DFT results

We ran r2SCAN meta-GGA on TiCrP [Pnma] and found that its energy above hull (E_hull) is 0.0 meV atom⁻¹, its crystal binding energy relative to isolated atoms is 4.80 eV per atom, its N(E_F) is 0.27 per eV per atom, its band value of the electronic specific heat coefficient is 1.92 mJ/(mol K²) and its calculated density is 5.42 g/cc.
We ran r2SCAN meta-GGA on monoclinic Sc₂Se₂S [C2/m, No. 12] and found that its phonon entropy at 50 K is 12.5 J/(mol K), its phonon entropy at 100 K is 47.0 J/(mol K), its phonon entropy at 200 K is 110.5 J/(mol K), its phonon entropy at 298 K is 155.0 J/(mol K), its phonon entropy at 600 K is 239.0 J/(mol K) and its phonon entropy at 1000 K is 301.5 J/(mol K).
When rhombohedral Rb₄ZnSb₂ [R-3m, No. 166] is calculated with r²SCAN+rVV10, the constant-volume heat capacity at 50 K is 122.5 J/(mol K), the constant-volume heat capacity at 100 K is 154.7 J/(mol K), the constant-volume heat capacity at 200 K is 168.7 J/(mol K), the constant-volume heat capacity at 298 K is 171.5 J/(mol K), the constant-volume heat capacity at 600 K is 173.6 J/(mol K) and the constant-volume heat capacity at 1000 K is 174.3 J/(mol K).
When rhombohedral Ca₂AsI [R-3m, No. 166] is calculated with DFT-LDA, the 298.15 K entropy is 154.00 J/(mol K).
When La2Pd2Zn15 [R-3m] is calculated with r2SCAN meta-GGA, the energy above hull (E_hull) is 7 meV atom⁻¹, the crystal binding energy relative to isolated atoms is 2.39 eV per atom, the N(E_F) is 0.35 per eV per atom, the band value of the electronic specific heat coefficient is 15.8 mJ/(mol K²) and the calculated density is 7.87 g/cc.
When orthorhombic ZrFe₄Si₂ [Pnnm, No. 58] is calculated with r2SCAN meta-GGA, the constant-volume heat capacity at 50 K is 23.1 J/(mol K), the constant-volume heat capacity at 100 K is 77.0 J/(mol K), the constant-volume heat capacity at 200 K is 134.4 J/(mol K), the constant-volume heat capacity at 298 K is 154.0 J/(mol K), the constant-volume heat capacity at 600 K is 169.4 J/(mol K) and the constant-volume heat capacity at 1000 K is 172.9 J/(mol K).
We ran r2SCAN meta-GGA on orthorhombic Ca₃Rh₂Ga₉ [Immm, No. 71] and found that its energy above hull (E_hull) is 43 meV atom⁻¹, its crystal binding energy relative to isolated atoms is 3.64 eV per atom, its N(E_F) is 0.44 per eV per atom, its band value of the electronic specific heat coefficient is 14.6 mJ/(mol K²) and its calculated density is 6.24 g/cc.
We ran r2SCAN meta-GGA on monoclinic SrCa₄Pd₂ [P2₁/m, No. 11] and found that its energy above hull (E_hull) is 53 meV atom⁻¹, its crystal binding energy relative to isolated atoms is 3.03 eV per atom, its N(E_F) is 0.49 per eV per atom, its band value of the electronic specific heat coefficient is 8.05 mJ/(mol K²) and its calculated density is 3.50 g/cc.